When C20H18FeO (space group P21) is calculated with r2SCAN+rVV10, the electrons per atom (filled shells, Fe 3d) is 6.7, the band centre from the valence band top (filled shells, Fe 3d) is -0.59 eV, the electrons per atom (filled shells, H 1s) is 0.7, the band centre from the valence band top (filled shells, H 1s) is -6.95 eV, the electrons per atom (filled shells, C 2p) is 2.8 and the band centre from the valence band top (filled shells, C 2p) is -5.46 eV.
When the La-Ir-Sn compound La2Ir2Sn (space group Immm) is calculated with r²SCAN, the electrons per atom (filled shells, La 5d) is 2.1, the band centre from the Fermi level (filled shells, La 5d) is -2.58 eV, the electrons per atom (filled shells, La 4f) is 0.2, the band centre from the Fermi level (filled shells, La 4f) is -1.84 eV, the electrons per atom (filled shells, Ir 5d) is 8.0 and the band centre from the Fermi level (filled shells, Ir 5d) is -2.51 eV.
We ran r²SCAN on Y2MnRh3 (space group R-3m) and found that its electrons per atom (filled shells, Y 4d) is 2.1, its band centre from the Fermi level (filled shells, Y 4d) is -2.38 eV, its electrons per atom (filled shells, Mn 3d) is 5.5, its band centre from the Fermi level (filled shells, Mn 3d) is -2.88 eV, its electrons per atom (filled shells, Rh 4d) is 8.4 and its band centre from the Fermi level (filled shells, Rh 4d) is -2.47 eV.
When CsV2O4(IO3)3 (space group Ima2) is calculated with r²SCAN, the electrons per atom (filled shells, Cs 5p) is 6.0, the band centre from the valence band top (filled shells, Cs 5p) is -5.93 eV, the electrons per atom (filled shells, V 3d) is 2.9, the band centre from the valence band top (filled shells, V 3d) is -3.63 eV, the electrons per atom (filled shells, I 5p) is 2.2 and the band centre from the valence band top (filled shells, I 5p) is -5.25 eV.
We ran r²SCAN on K3Al2(AsO4)3 (space group Pna21) and found that its electrons per atom (filled shells, As 4p) is 1.2, its band centre from the valence band top (filled shells, As 4p) is -4.75 eV, its electrons per atom (filled shells, O 2p) is 5.1 and its band centre from the valence band top (filled shells, O 2p) is -2.46 eV.
We ran r²SCAN on the Ba-Mg-Ag compound BaMgAg2 (space group Pmmn) and found that its electrons per atom (filled shells, Ba 5p) is 6.0, its band centre from the Fermi level (filled shells, Ba 5p) is -14.29 eV, its electrons per atom (filled shells, Ag 4d) is 9.9 and its band centre from the Fermi level (filled shells, Ag 4d) is -5.13 eV.
When the La-Ni-Ga compound La2NiGa12 (space group P4/nbm) is calculated with r²SCAN, the electrons per atom (filled shells, La 5d) is 2.2, the band centre from the Fermi level (filled shells, La 5d) is -2.77 eV, the electrons per atom (filled shells, La 4f) is 0.2, the band centre from the Fermi level (filled shells, La 4f) is -1.65 eV, the electrons per atom (filled shells, Ni 3d) is 8.9 and the band centre from the Fermi level (filled shells, Ni 3d) is -2.26 eV.
We ran r²SCAN on BiCuOSe (space group P4/nmm) and found that its electrons per atom (filled shells, O 2p) is 4.9, its band centre from the valence band top (filled shells, O 2p) is -4.78 eV, its electrons per atom (filled shells, Se 4p) is 4.9 and its band centre from the valence band top (filled shells, Se 4p) is -3.46 eV.
We ran r²SCAN on Fe4Pt5 (space group I4/mmm) and found that its electrons per atom (filled shells, Fe 3d) is 6.5, its band centre from the Fermi level (filled shells, Fe 3d) is -3.63 eV, its electrons per atom (filled shells, Pt 5d) is 9.0 and its band centre from the Fermi level (filled shells, Pt 5d) is -3.80 eV.
We ran r2SCAN+rVV10 on C10H10ClNO4 (space group P21/m) and found that its electrons per atom (filled shells, N 2p) is 3.9, its band centre from the valence band top (filled shells, N 2p) is -7.27 eV, its electrons per atom (filled shells, Cl 3p) is 5.1 and its band centre from the valence band top (filled shells, Cl 3p) is -2.55 eV.
When Gd(OH)2Cl (space group Pnma) is calculated with r2SCAN+rVV10, the electrons per atom (filled shells, Gd 5d) is 1.2, the band centre from the valence band top (filled shells, Gd 5d) is -2.68 eV, the electrons per atom (filled shells, Gd 4f) is 7.1, the band centre from the valence band top (filled shells, Gd 4f) is -2.44 eV, the electrons per atom (filled shells, O 2p) is 4.9 and the band centre from the valence band top (filled shells, O 2p) is -2.65 eV.
When Zr4GaN2 (zirconium gallium nitride) (space group Cmcm) is calculated with r²SCAN, the electrons per atom (filled shells, Zr 4d) is 2.8, the band centre from the Fermi level (filled shells, Zr 4d) is -2.63 eV, the electrons per atom (filled shells, Ga 4s) is 1.1, the band centre from the Fermi level (filled shells, Ga 4s) is -6.95 eV, the electrons per atom (filled shells, Ga 4p) is 2.4 and the band centre from the Fermi level (filled shells, Ga 4p) is -2.35 eV.
We ran r2SCAN+rVV10 on C2H8B2F6LiNO (space group Cmcm) and found that its electrons per atom (filled shells, B 2p) is 0.9, its band centre from the valence band top (filled shells, B 2p) is -4.97 eV, its electrons per atom (filled shells, C 2p) is 3.2, its band centre from the valence band top (filled shells, C 2p) is -2.69 eV, its electrons per atom (filled shells, O 2p) is 5.1 and its band centre from the valence band top (filled shells, O 2p) is -2.39 eV.
When NaLi2AlH6 (space group R3) is calculated with r²SCAN, the electrons per atom (filled shells, Al 3p) is 2.1, the band centre from the valence band top (filled shells, Al 3p) is -2.75 eV, the electrons per atom (filled shells, H 1s) is 1.4 and the band centre from the valence band top (filled shells, H 1s) is -1.90 eV.
We ran r2SCAN+U+rVV10 on CsZn2MnI8 (space group R-3) and found that its electrons per atom (filled shells, I 5p) is 5.5 and its band centre from the Fermi level (filled shells, I 5p) is -1.57 eV.
When LaGe (space group Cmcm) is calculated with r²SCAN, the electrons per atom (filled shells, Ge 4p) is 2.7 and the band centre from the Fermi level (filled shells, Ge 4p) is -2.28 eV.
When KOs2O6 (potassium osmium oxide) (space group P-1) is calculated with r²SCAN, the electrons per atom (filled shells, K 3p) is 6.0, the band centre from the Fermi level (filled shells, K 3p) is -12.86 eV, the electrons per atom (filled shells, Os 5d) is 5.3, the band centre from the Fermi level (filled shells, Os 5d) is -5.19 eV, the electrons per atom (filled shells, O 2p) is 4.8 and the band centre from the Fermi level (filled shells, O 2p) is -4.62 eV.
We ran r2SCAN+rVV10 on LiHgO (lithium mercury oxide) (space group C2/m) and found that its electrons per atom (filled shells, Hg 5d) is 9.8, its band centre from the valence band top (filled shells, Hg 5d) is -6.09 eV, its electrons per atom (filled shells, O 2p) is 5.3 and its band centre from the valence band top (filled shells, O 2p) is -1.91 eV.
We ran r²SCAN on the Pd-In-Ga compound Pd2InGa2 (space group P-3m1) and found that its electrons per atom (filled shells, Pd 4d) is 9.3, its band centre from the Fermi level (filled shells, Pd 4d) is -3.64 eV, its electrons per atom (filled shells, In 5s) is 1.0, its band centre from the Fermi level (filled shells, In 5s) is -6.27 eV, its electrons per atom (filled shells, In 5p) is 1.9 and its band centre from the Fermi level (filled shells, In 5p) is -3.93 eV.
When C12H15Br3 (space group P-1) is calculated with r2SCAN+rVV10, the electrons per atom (filled shells, C 2p) is 3.1, the electrons per atom (filled shells, H 1s) is 0.7, the band centre from the valence band top (filled shells, H 1s) is -5.14 eV, the electrons per atom (filled shells, Br 4p) is 5.2 and the band centre from the valence band top (filled shells, Br 4p) is -1.84 eV.
When the La-Pd-Zn-In compound La3Pd2ZnIn3 (space group P-62m) is calculated with r²SCAN, the electrons per atom (filled shells, La 5d) is 2.1, the band centre from the Fermi level (filled shells, La 5d) is -2.17 eV, the electrons per atom (filled shells, La 4f) is 0.2, the band centre from the Fermi level (filled shells, La 4f) is -1.60 eV, the electrons per atom (filled shells, Pd 4d) is 9.2 and the band centre from the Fermi level (filled shells, Pd 4d) is -3.21 eV.
When pyrite-type SnN2 is calculated with r²SCAN, the electrons per atom (filled shells, Sn 5s) is 0.9, the band centre from the valence band top (filled shells, Sn 5s) is -8.47 eV, the electrons per atom (filled shells, Sn 5p) is 1.1, the band centre from the valence band top (filled shells, Sn 5p) is -5.31 eV, the electrons per atom (filled shells, N 2p) is 3.8 and the band centre from the valence band top (filled shells, N 2p) is -4.87 eV.
When Co(H2PO4)2·2H2O (space group P21/c) is calculated with r2SCAN+U+rVV10, the electrons per atom (filled shells, Co 3d) is 7.2, the band centre from the valence band top (filled shells, Co 3d) is -2.02 eV, the electrons per atom (filled shells, H 1s) is 0.4, the band centre from the valence band top (filled shells, H 1s) is -7.87 eV, the electrons per atom (filled shells, P 3p) is 1.1 and the band centre from the valence band top (filled shells, P 3p) is -6.11 eV.
We ran r²SCAN on the Ca-Co-Sn compound Ca7Co4Sn13 (space group P4/m) and found that its electrons per atom (filled shells, Co 3d) is 8.1, its band centre from the Fermi level (filled shells, Co 3d) is -1.46 eV, its electrons per atom (filled shells, Sn 5s) is 1.6, its band centre from the Fermi level (filled shells, Sn 5s) is -7.36 eV, its electrons per atom (filled shells, Sn 5p) is 3.1 and its band centre from the Fermi level (filled shells, Sn 5p) is -2.60 eV.